Computed values

Calculations on hexagonal NbCoAl in No. 189 with r2SCAN yield an intraband plasma frequency of 1.21 eV, an rms band velocity at the Fermi level of 2.52 ×10⁵ m/s, a ρλ of 91.6 ×10⁻¹⁶ Ω m², a plasma frequency along the direction where it is lowest of 1.08 eV, a largest principal plasma frequency of 1.27 eV and a ρλ along the most favorable axis of 85.8 ×10⁻¹⁶ Ω m².

Calculations on CuMn2V3(PO4)6 in P1 with r2SCAN+U yield a relative change in magnetic moment per unit volumetric strain, (dM/M)/(dV/V) of 0.14 and a hydrostatic bulk modulus of 129 GPa.

With r2SCAN with HSE06 band edges, we obtain for interstitial H in Sr3SbBO3 in P63/mmc an unpaired-electron count n_unp at a net charge of +1 of 0.00, an unpaired-electron count n_unp at a net charge of 0 of 1 and an unpaired-electron count n_unp at a net charge of -1 of 0.00.

With MACE-MPA-0 (machine-learned potential), we obtain for rhombohedral Sn7STe6 in No. 166 an elastic modulus C44 of 32.54 GPa, a Hill-averaged Poisson ratio of 0.280, a polycrystalline P-wave velocity of 3.301 km s⁻¹, a polycrystalline transverse sound velocity of 1.823 km s⁻¹ and a Debye temperature (elastic) of 191.5 K.